At the r2SCAN+rVV10 shifted to the HSE06 gap level, NbSe2Cl2 (P-1) shows a computed onset above band gap of 0.09 eV, an onset of direct absorption at 10 per μm of 3.32 eV, a direct absorption at 589 nm of 2.0 per μm and an efficiency of an ideal solar cell 0.5 μm thick by direct absorption of 19.8 %. At the r2SCAN+rVV10 shifted to the HSE06 gap level, Zn4MnTe5 (I-4) shows a computed onset above band gap of 0.03 eV, an onset of direct absorption at 10 per μm of 3.07 eV, a direct absorption at 589 nm of 0.00 per μm and an efficiency of an ideal solar cell 0.5 μm thick by direct absorption of 11.2 %. According to r2SCAN+rVV10 shifted to the HSE06 gap, CsLiNpS3 (Cmcm) has a computed onset above band gap of 0.28 eV, an onset of direct absorption at 10 per μm of 3.01 eV, a direct absorption at 589 nm of 0.00 per μm and an efficiency of an ideal solar cell 0.5 μm thick by direct absorption of 5.3 %. According to r2SCAN shifted to the HSE06 gap + spin-orbit coupling, K2BaBiH (P4/mmm) has a computed onset above band gap of 0.23 eV, an onset of direct absorption at 10 per μm of 1.70 eV, a direct absorption at 589 nm of 16 per μm and an efficiency of an ideal solar cell 0.5 μm thick by direct absorption of 11.1 %. According to r2SCAN+rVV10 shifted to the HSE06 gap, Cs2SrSn2Se4 (C2/m) has a computed onset above band gap of 0.18 eV, an onset of direct absorption at 10 per μm of 2.03 eV and an efficiency of an ideal solar cell 0.5 μm thick by direct absorption of 27.2 %. At the r2SCAN+rVV10 shifted to the HSE06 gap level, WTe2 (P-6m2) shows a computed onset above band gap of 0.08 eV, a direct absorption at 589 nm of 22 per μm and an efficiency of an ideal solar cell 0.5 μm thick by direct absorption of 30.8 %. According to r2SCAN+rVV10 shifted to the HSE06 gap, YMnInSe3 (P21/m) has a computed onset above band gap of 0.61 eV, an onset of direct absorption at 10 per μm of 2.78 eV, a direct absorption at 589 nm of 0.00 per μm and an efficiency of an ideal solar cell 0.5 μm thick by direct absorption of 11.4 %. According to r2SCAN+U shifted to the HSE06 gap, CeMn(PO4)2 (P-3m1) has a computed onset above band gap of 0.04 eV, an onset of direct absorption at 10 per μm of 1.20 eV, a direct absorption at 589 nm of 0.00 per μm and an efficiency of an ideal solar cell 0.5 μm thick by direct absorption of 26.8 %. According to r2SCAN+rVV10 shifted to the HSE06 gap, CsRbEu2Sb2 (P4mm) has a computed onset above band gap of 0.04 eV, an onset of direct absorption at 10 per μm of 1.77 eV, a direct absorption at 589 nm of 8.0 per μm and an efficiency of an ideal solar cell 0.5 μm thick by direct absorption of 31.0 %. According to r2SCAN shifted to the HSE06 gap, Li2OsO4 (P-1) has a computed onset above band gap of 0.07 eV, an onset of direct absorption at 10 per μm of 2.20 eV, a direct absorption at 589 nm of 2.6 per μm and an efficiency of an ideal solar cell 0.5 μm thick by direct absorption of 21.8 %. According to r2SCAN+rVV10 shifted to the HSE06 gap, NaHS4 (P-1) has a computed onset above band gap of 0.01 eV, an onset of direct absorption at 10 per μm of 1.98 eV and an efficiency of an ideal solar cell 0.5 μm thick by direct absorption of 26.3 %. According to r2SCAN shifted to the HSE06 gap, Na3Tl3CrO8 (R-3m) has a computed onset above band gap of 0.32 eV, an onset of direct absorption at 10 per μm of 2.95 eV, a direct absorption at 589 nm of 3.2 per μm and an efficiency of an ideal solar cell 0.5 μm thick by direct absorption of 16.7 %. At the r2SCAN+rVV10 shifted to the HSE06 gap level, Cs2SnICl3 (I4mm) shows a computed onset above band gap of 0.00 eV, an onset of direct absorption at 10 per μm of 3.06 eV, a direct absorption at 589 nm of 4.6 per μm and an efficiency of an ideal solar cell 0.5 μm thick by direct absorption of 21.6 %. According to r2SCAN+rVV10 shifted to the HSE06 gap, Ga6GeTe10 (C2) has a computed onset above band gap of 0.29 eV, an onset of direct absorption at 10 per μm of 2.37 eV, a direct absorption at 589 nm of 6.2 per μm and an efficiency of an ideal solar cell 0.5 μm thick by direct absorption of 23.7 %. At the r2SCAN+rVV10 shifted to the HSE06 gap level, RbLiNpSe3 (Cmcm) shows a computed onset above band gap of 0.17 eV, an onset of direct absorption at 10 per μm of 2.72 eV, a direct absorption at 589 nm of 0.67 per μm and an efficiency of an ideal solar cell 0.5 μm thick by direct absorption of 19.1 %. According to r2SCAN shifted to the HSE06 gap, Ac2HfN2Se2 (I4/mmm) has a computed onset above band gap of 0.11 eV, an onset of direct absorption at 10 per μm of 3.30 eV, a direct absorption at 589 nm of 0.97 per μm and an efficiency of an ideal solar cell 0.5 μm thick by direct absorption of 19.2 %. According to r2SCAN+rVV10 shifted to the HSE06 gap, Bi2Ge3Te6 (R-3m) has a computed onset above band gap of 0.04 eV, an onset of direct absorption at 10 per μm of 1.32 eV, a direct absorption at 589 nm of 140 per μm and an efficiency of an ideal solar cell 0.5 μm thick by direct absorption of 29.5 %. According to r2SCAN+rVV10 shifted to the HSE06 gap, RbNaCuBr4 (P-1) has a computed onset above band gap of 0.03 eV, an onset of direct absorption at 10 per μm of 1.94 eV, a direct absorption at 589 nm of 7.8 per μm and an efficiency of an ideal solar cell 0.5 μm thick by direct absorption of 25.4 %. At the r2SCAN shifted to the HSE06 gap level, CsMn5S8 (P1) shows a computed onset above band gap of 0.21 eV, an onset of direct absorption at 10 per μm of 1.50 eV, a direct absorption at 589 nm of 24 per μm and an efficiency of an ideal solar cell 0.5 μm thick by direct absorption of 26.6 %. According to r2SCAN+rVV10 shifted to the HSE06 gap, Cs4GeTe6 (P21/c) has a computed onset above band gap of 0.07 eV, an onset of direct absorption at 10 per μm of 2.08 eV, a direct absorption at 589 nm of 11 per μm and an efficiency of an ideal solar cell 0.5 μm thick by direct absorption of 26.9 %. At the r2SCAN+rVV10 shifted to the HSE06 gap level, Rb4PoSe (P4/mmm) shows a computed onset above band gap of 0.33 eV, an onset of direct absorption at 10 per μm of 3.28 eV, a direct absorption at 589 nm of 0.00 per μm and an efficiency of an ideal solar cell 0.5 μm thick by direct absorption of 11.6 %. At the r2SCAN+rVV10 shifted to the HSE06 gap level, CsRb2BP2 (C2/c) shows a computed onset above band gap of 0.37 eV, an onset of direct absorption at 10 per μm of 2.87 eV, a direct absorption at 589 nm of 0.00 per μm and an efficiency of an ideal solar cell 0.5 μm thick by direct absorption of 6.3 %. At the r2SCAN+rVV10 shifted to the HSE06 gap level, Tl3NdDy2Te6 (C2/m) (remark: 4f levels left out) shows a computed onset above band gap of 1.31 eV, an onset of direct absorption at 10 per μm of 2.76 eV, a direct absorption at 589 nm of 0.13 per μm and an efficiency of an ideal solar cell 0.5 μm thick by direct absorption of 5.9 %. At the r2SCAN+U shifted to the HSE06 gap level, MgMn3TiO8 (C2/m) shows a computed onset above band gap of 0.58 eV, an onset of direct absorption at 10 per μm of 3.90 eV, a direct absorption at 589 nm of 0.00 per μm and an efficiency of an ideal solar cell 0.5 μm thick by direct absorption of 5.6 %.